{"formula": "YGaCO", "sg": "R-3m", "xc": "r²SCAN", "mean electron effective mass [m_e]": 0.53}
{"formula": "Ba4SbBr3", "sg": "P2/c", "case": "antimony-121 Mössbauer spectra", "xc": "r2SCAN+rVV10", "isomer shift against InSb (Sb) [mm/s]": 1.08, "quadrupole coupling (Sb) [mm/s]": 0.93, "field gradient Vzz (Sb) [×10²¹ V/m²]": -2.13, "field gradient's asymmetry (Sb)": 0.61}
{"formula": "Sm3Tl5", "sg": "Cmcm", "xc": "r²SCAN", "resistivity times mean free path along worst axis [×10⁻¹⁶ Ω m²]": 30.1}
{"formula": "InW4Se8", "sg": "F-43m", "xc": "r²SCAN", "shear modulus [GPa]": 45.7, "Young's modulus [GPa]": 116, "Poisson ratio": 0.27, "density [g/cm³]": 8.83, "hydrostatic bulk modulus [GPa]": 85.9, "universal anisotropy index": 0.19}
{"formula": "BaCu2V2O8", "sg": "P-1", "xc": "r2SCAN shifted to the HSE06 gap", "refractive index at 589 nm (at 62° from a)": 2.06, "refractive index at 589 nm (at 24° from c)": 2.10, "refractive index at 589 nm (at 27° from b)": 2.17}
{"formula": "AlSb0.364P0.636", "sg": "F-43m", "case": "substitutionally disordered alloy", "xc": "r2SCAN+rVV10", "volume [Å³/atom]": 23.3}
{"formula": "Ti2MoHg", "sg": "Fm-3m", "xc": "r²SCAN", "net magnetic moment [μB/atom]": 0.00}
{"formula": "Ti15NbO32", "sg": "P-4m2", "xc": "r2SCAN+U", "remark": "metallic, and in good metals electrons carry most of the heat", "bulk over shear modulus": 3.15, "longitudinal sound speed [km/s]": 8.38, "transverse sound speed [km/s]": 3.96, "mean sound speed [km/s]": 4.45, "Debye temperature [K]": 586, "minimum lattice thermal conductivity [W/(m K)]": 1.8}